DFT results

trigonal MgGeN$_{2}$ (P3m1, #156) by PET-MAD-S 1.6 (machine-learned potential) -> unit-cell volume 47.83 Å³, number of formula units Z 1
GaAl2As3 (P3m1) by MACE-MPA-0 (machine-learned potential) -> unit-cell volume 140.8 Å³, number of formula units Z 1
rutile WO2 (P42/mnm) by DFT (PBEsol) -> unit-cell volume 65.61 Å³, number of atoms in the cell 6
trigonal Zr$_{2}$S$_{3}$Te (P3m1, #156) by r2SCAN+rVV10 -> unit-cell volume 148.8 Å³, number of formula units Z 1
tetragonal RbMoRuAs$_{2}$ (I$\bar{4}$m2, #119) by PET-OMAD-S (machine-learned potential) -> unit-cell volume (Z = 2) 225.7 Å³
Sc3AuGa3Si2 (P-62m) by r2SCAN-L -> unit-cell volume 156.6 Å³, number of atoms in the cell 9
MoTcP (Pnma) by r2SCAN meta-GGA -> unit-cell volume (Z = 4) 165.7 Å³, volume per atom 13.81 Å³
CaPt3Ga4 (P4/mmm) by DFT (PBEsol) -> unit-cell volume 145.8 Å³, number of atoms in the cell 8